First-principles data

1. Ba3Sr3Ir3Al2Ga (Cm): DFT (r2SCAN) unit-cell volume 842.7 Å³, number of atoms in the cell 24, volume per atom 35.11 Å³
2. Pb3Sn2TiO9 (Pm): DFT (r2SCAN) unit-cell volume (15 atoms) 201.7 Å³
3. GeSnO4 (P6_3mc): DFT (PBEsol) unit-cell volume 295.6 Å³, number of formula units Z 2, volume per atom 24.64 Å³
4. ZrVCu2Ge4 (P4mm): PET-OMAD-S (machine-learned potential) unit-cell volume (8 atoms) 119.1 Å³, volume per atom 14.89 Å³
5. Ti2Pt3S2Se8 (P-3m1): GFN1-xTB (tight binding) unit-cell volume (Z = 1) 275.8 Å³
6. Zn16Al13 (I-43m): DFT (r2SCAN) unit-cell volume 917.0 Å³, number of atoms in the cell 58
7. c-Zr3N4: PET-MAD-S 1.6 (machine-learned potential) unit-cell volume (28 atoms) 313.2 Å³, volume per atom 11.19 Å³
8. Ge2Zn2SeTe3 (P3m1): r2SCAN+rVV10 unit-cell volume 255.3 Å³, number of formula units Z 1
9. Cr5Ga (Cmmm): DFT (r2SCAN) unit-cell volume (12 atoms) 160.0 Å³
10. RuGe2 (C2/m): DFT (r2SCAN) unit-cell volume 186.8 Å³, number of atoms in the cell 12, volume per atom 15.57 Å³
11. AlBN2 (P-4m2): rSCAN unit-cell volume (8 atoms) 63.81 Å³
12. CrAu4Mg3 (I4/mmm): SevenNet-l3i5 (machine-learned potential) (remark: not the ground state; doubtful: it relaxed to a cell whose proportions differ from the given one's by over 8%) unit-cell volume 287.5 Å³, number of atoms in the cell 16